Simulation summary

| crystal | space group | case | functional | result |
|---|---|---|---|---|
| Co₂AlSi(100) | No. 225 | top layer half a layer of AlSi, then 2 Co | r²SCAN | work function 4.33 eV |
| RbGdTe4 | P4/nbm | - | r2SCAN+rVV10 | Neel temperature 2.9 K; mean field temperature 7.3 K; Curie Weiss temperature -16 K; magnon bandwidth 0.85 meV; fastest magnon speed 0.62 km/s |